Formula	Space group	Method	Remark	Result
CaCoFeO₄	#59	PBE+U	-	net magnetic moment 0.00 μB per formula unit
HfMo₂O₈Ti	#71	PBE	another spin order may be lower	net moment per formula unit 3.92 μB
NpTe	Pm-3m	HSE06	-	total magnetic moment 4.97 μB/formula unit
KLi₂Mg₂NaS₈Si₂	#81	r2SCAN+rVV10	-	net moment 0.00 μB/formula unit
MnNi₅O₆	#164	r2SCAN+U	-	net magnetic moment 0.00 μB/formula unit
CrOTe₂Y	#12	r2SCAN	-	total magnetic moment 3.12 μB per formula unit
Ge₂InO₈Sb	#15	r2SCAN	-	total spin moment 0.00 μB/formula unit
CH₉P₂O₂N	#1	r2SCAN+D4	-	total magnetic moment per formula unit 0.00 μB
Li2Po	Fm-3m	PBE	-	net moment per formula unit 0.00 μB
hexagonal perovskite Ba₃Ir₂MgO₉	-	PBEsol	-	total magnetic moment 0.00 μB/formula unit
Na₃PO₄ (trisodium phosphate)	#63	r2SCAN+rVV10	-	total magnetic moment 0.00 μB/formula unit
B2 NiMn	Pm-3m	BLYP	-	net moment m per formula unit 4.36 Bohr magnetons
Fe₂Ni₃O₉Te	#158	r2SCAN+U	-	magnetic moment per formula unit 2.00 μB
Ca2Ga(CN3)(CN2)	P1	r2SCAN	-	total magnetic moment 0.00 μB/formula unit
Co₂GeNi	#225	WC	another spin order may be lower	magnetic moment 2.15 μB/formula unit
MoSe₆V₂	#12	r2SCAN+rVV10	-	magnetic moment per formula unit 0.00 μB